C10H6F4I2N2S (space group P-1) | r2SCAN+rVV10 | mean electron mass 4.20 m_e
KAuS2 (space group P4/mbm) | r2SCAN+rVV10 | mean electron mass 0.71 m_e
Ca6Bi2AsP (space group P21/c) | r2SCAN+rVV10 | mean electron mass 0.26 m_e
Cs$_{4}$SrMg$_{3}$F$_{12}$ (space group R$\bar{3}$m) | DFT-r2SCAN | mean electron mass 0.46 m_e
Rb2PbSn2Se4 (space group C2/m) | DFT-PBEsol (remark: doubtful) | mean electron mass 0.50 m_e
Tl$_{2}$ThAs$_{2}$O$_{6}$ (space group C2/m) | r2SCAN+rVV10 | mean electron mass 0.95 m_e
La$_{3}$Sc$_{5}$O$_{12}$ (space group Ia$\bar{3}$d) | DFT-r2SCAN | mean electron mass 0.96 m_e
La4Ga6O15 (space group Ima2) | DFT-r2SCAN | mean electron mass 0.40 m_e
Sr$_{2}$Cu$_{2}$NpSe$_{5}$ (space group C2/m) | r2SCAN+rVV10 | mean electron mass 3.50 m_e
ordered In$_{0.25}$Al$_{0.75}$Te (space group P6$_{3}$mc) | r2SCAN+D3(BJ) | mean electron mass 0.38 m_e
Sr$_{6}$PaO$_{8}$ (space group Fm$\bar{3}$m) | DFT-r2SCAN | mean electron mass 0.68 m_e
C$_{20}$H$_{16}$Cd$_{2}$N$_{10}$O$_{16}$ (space group P$\bar{1}$) | r2SCAN+rVV10 | mean electron mass 26.00 m_e